{"compound": "ordered In0.5Ga0.5Te", "space_group": "P-3m1, trigonal", "method": "r2SCAN", "optical dielectric constant calculated with r2SCAN": 7.95}
{"compound": "Ba2B3S6Br", "space_group": "P-1, triclinic", "method": "r2SCAN", "optical dielectric constant calculated with r2SCAN": 3.84}
{"compound": "Sr2NiH4", "space_group": "C2/m", "method": "r2SCAN", "optical dielectric constant calculated with r2SCAN": 5.88}
{"compound": "MgIn2Te4", "space_group": "I-4, tetragonal", "method": "r2SCAN", "optical dielectric constant calculated with r2SCAN": 7.55}
{"compound": "NaBiTi2O6", "space_group": "R3, rhombohedral", "method": "r2SCAN", "optical dielectric constant calculated with r2SCAN": 6.01}
{"compound": "Hf3GeO8", "space_group": "I-42m, tetragonal", "method": "r2SCAN", "optical dielectric constant calculated with r2SCAN": 4.52}
{"compound": "CuPN2", "space_group": "R-3m, rhombohedral", "method": "r2SCAN", "optical dielectric constant calculated with r2SCAN": 9.65}
{"compound": "Li11Sr2N5", "space_group": "Cmmm, orthorhombic", "method": "r2SCAN", "optical dielectric constant calculated with r2SCAN": 5.50}
{"compound": "TlC2O2", "space_group": "C2/m, monoclinic", "method": "r2SCAN", "optical dielectric constant calculated with r2SCAN": 3.94}
{"compound": "NaSnP", "space_group": "P63mc", "method": "r2SCAN", "optical dielectric constant calculated with r2SCAN": 8.99}
{"compound": "inverse spinel Cd2SnO4", "space_group": "Imma, orthorhombic", "method": "r2SCAN", "optical dielectric constant calculated with r2SCAN": 4.44}
{"compound": "Ag6Si2O7", "space_group": "P2/c, monoclinic", "method": "r2SCAN", "optical dielectric constant calculated with r2SCAN": 5.26}
{"compound": "CsNaCdSe2", "space_group": "I-4m2", "method": "r2SCAN", "optical dielectric constant calculated with r2SCAN": 4.75}
{"compound": "Al3B2P5O20", "space_group": "P2_1, monoclinic", "method": "r2SCAN", "optical dielectric constant calculated with r2SCAN": 2.27}
{"compound": "NaCuTe", "space_group": "Pnma, orthorhombic", "method": "r2SCAN", "optical dielectric constant calculated with r2SCAN": 8.41}
{"compound": "KMgSb", "space_group": "P4/nmm, tetragonal", "method": "r2SCAN", "optical dielectric constant calculated with r2SCAN": 6.55}
{"compound": "Be4In3Al5S16", "space_group": "P1, triclinic", "method": "r2SCAN", "optical dielectric constant calculated with r2SCAN": 4.91}
{"compound": "CH2O2", "space_group": "Pna2_1, orthorhombic", "method": "r2SCAN", "optical dielectric constant calculated with r2SCAN": 2.13}
{"compound": "LaHS", "space_group": "P6_3/mmc, hexagonal", "method": "r2SCAN", "optical dielectric constant calculated with r2SCAN": 6.71}
{"compound": "CsSnCl3", "space_group": "R3m, rhombohedral", "method": "r2SCAN", "optical dielectric constant calculated with r2SCAN": 4.51}
{"compound": "Mg2HgF6", "space_group": "C2/m", "method": "r2SCAN", "optical dielectric constant calculated with r2SCAN": 2.27}
{"compound": "LiAgI2", "space_group": "I-42d, tetragonal", "method": "r2SCAN", "optical dielectric constant calculated with r2SCAN": 3.80}
{"compound": "SrBe2(PO4)2", "space_group": "P-3", "method": "r2SCAN", "optical dielectric constant calculated with r2SCAN": 2.51}
{"compound": "LiBeH3", "space_group": "C2/c, monoclinic", "method": "r2SCAN", "optical dielectric constant calculated with r2SCAN": 3.30}
{"compound": "NaAlO2", "space_group": "Fd-3m, cubic", "method": "r2SCAN", "optical dielectric constant calculated with r2SCAN": 2.87}
{"compound": "CsCu3S2", "space_group": "P-3m1", "method": "r2SCAN", "optical dielectric constant calculated with r2SCAN": 5.01}
{"compound": "MgICl", "space_group": "P-3m1", "method": "r2SCAN", "optical dielectric constant calculated with r2SCAN": 3.46}
{"compound": "Tl3BO3", "space_group": "P6_3/m, hexagonal", "method": "r2SCAN", "optical dielectric constant calculated with r2SCAN": 5.71}
{"compound": "r-BN", "space_group": "R3m", "expt.": "BN (cubic): electronic permittivity 4.5 (polycrystal, 298 K, hot-pressed compact of crystallites, infrared reflectivity oscillator analysis)", "method": "r2SCAN", "optical dielectric constant calculated with r2SCAN": 3.72}
{"compound": "RbBaIrH6", "space_group": "F-43m, cubic", "method": "r2SCAN", "optical dielectric constant calculated with r2SCAN": 3.31}
{"compound": "TlIF", "space_group": "C2/m, monoclinic", "method": "r2SCAN", "optical dielectric constant calculated with r2SCAN": 4.16}
{"compound": "NaAuO", "space_group": "I4/mmm, tetragonal", "method": "r2SCAN", "optical dielectric constant calculated with r2SCAN": 4.70}